YCuC (C2/m) / HSE / calculated band-gap energy: 0.00 eV
RaSr2Y6O12 (No. 174) / HSE / calculated band-gap energy: 4.49 eV
cobalt monoboride (No. 187) / HSE / calculated band-gap energy: 0.00 eV [measured: CoB (Pnma): band gap 0 eV (a metal, no gap)]
Ba3Sr2Si2N6 (No. 15) / HSE / calculated band-gap energy: 2.28 eV
Mg2Pt2Ga (No. 12) / HSEsol / calculated band-gap energy: 0.00 eV
NaSrSb (No. 62) / HSE / calculated band-gap energy: 1.74 eV
La4Mg3Ga (No. 166), +1.5% [1-100] uniaxial strain / HSEsol / calculated band-gap energy: 0.00 eV
ZnHfNbC (No. 10) / PBEsol+DMFT / calculated band-gap energy: 0.00 eV
Sc2UO6 (No. 136) / HSE / calculated band-gap energy: 3.76 eV
MgS2 (No. 205) / r2SCAN+D3(BJ)-ATM / calculated band-gap energy: 2.82 eV
Cd3BiCl3 (No. 6) / DD-PBE0 (remark: doubtful: the cells may differ in a second way, such as a distortion that only some of them made, so their differences needn't come from the stated change) / calculated band-gap energy: 1.48 eV
AgSbSeS (No. 160) / HSE / calculated band-gap energy: 1.63 eV